DFT results

AcCuRaTe3 in Cmcm, no. 63; r2SCAN+rVV10; band center ε_5s − E_VBM of occupied Te states -10.33 eV; Te 5p PDOS per atom integrated over occupied states 4.8; band center ε_5p − E_VBM of occupied Te states -2.02 eV
RbK2UCl6 in R3; r2SCAN+U; band center ε_5f − E_VBM of occupied U states -0.07 eV; Cl 3p PDOS per atom integrated over occupied states 5.6; band center ε_3p − E_VBM of occupied Cl states -3.94 eV
cubic AsIn in F-43m, no. 216; r2SCAN+rVV10; band center ε_4p − E_VBM of occupied As states -2.57 eV
SnSeS in P63mc; r2SCAN+rVV10; band center ε_3p − E_VBM of occupied S states -2.22 eV